Simulation summary

- BaCu2GeS4 [P3_121, No. 152], Co replacing Cu (Co_Cu): r2SCAN with HSE06 band edges (remark: further charges may be stable) unpaired electrons (charge +1) 3, unpaired electrons (charge 0) 2, unpaired electrons (charge -1) 1
- Cl2I2Ta [Immm, No. 71], S replacing Cl (S_Cl): r2SCAN+rVV10 with HSE06 band edges unpaired electrons (charge +1) 0.00, unpaired electrons (charge 0) 1, unpaired electrons (charge -1) 0.00
- Y4C7 [P21/c], Y vacancy, site 4e at 0.05 0.16 0.16: r2SCAN with HSE06 band edges (remark: further charges may be stable) unpaired electrons (charge -2) 1
- Ba3N8O6P6 [P-3, No. 147], Ba vacancy (V_Ba), site 1a: 0 0 0: r2SCAN with HSE06 band edges (remark: further charges may be stable) unpaired electrons (charge -1) 1, unpaired electrons (charge -2) 0.00
- Ba3Nb2O2(PO4)4 [P-1], C on O's site, site 2i at 0.05 0.19 0.22: r2SCAN with HSE06 band edges (remark: further charges may be stable) unpaired electrons (charge +4) 0.00, unpaired electrons (charge +2) 0.00, unpaired electrons (charge +1) 1, unpaired electrons (charge -1) 1, unpaired electrons (charge -2) 0.00
- CaO5Se2 [Pbca, No. 61], N replacing O (N_O), direct coordinates 0.24 0.13 0.77, Wyckoff symbol 8c: r2SCAN with HSE06 band edges unpaired electrons (charge +3) 0.00, unpaired electrons (charge +2) 1, unpaired electrons (charge +1) 0.00, unpaired electrons (charge 0) 1, unpaired electrons (charge -1) 0.00
- beta-Si3N4 [P63/m], Mg on Si's site: r2SCAN with HSE06 band edges (remark: further charges may be stable) unpaired electrons (charge 0) 2, unpaired electrons (charge -1) 1, unpaired electrons (charge -2) 0.00
- B2S6Sr3 [C2/c, No. 15], S vacancy (V_S), 8f site, fractional coordinates 0.07, 0.2, 0.93: r2SCAN with HSE06 band edges unpaired electrons (charge +2) 0.00, unpaired electrons (charge +1) 1, unpaired electrons (charge 0) 0.00, unpaired electrons (charge -1) 1